First-principles data

Within r2SCAN+D3(BJ)-ATM, CaCdH2O2F2 in Pm is found to have a lowest optical phonon at the zone centre (negative if imaginary) of 80.60 cm⁻¹, a mean electronic relative permittivity of 2.579 and a long-wavelength refractive index (mean over directions) of 1.606.
Within r²SCAN, MgZr2Sn in P4/mmm is found to have a states at the Fermi level per eV per atom of its element (Zr 4d) of 1.27, a states at the Fermi level per eV per atom of its element (Sn 5s) of 0.012 and a states at the Fermi level per eV per atom of its element (Sn 5p) of 0.18.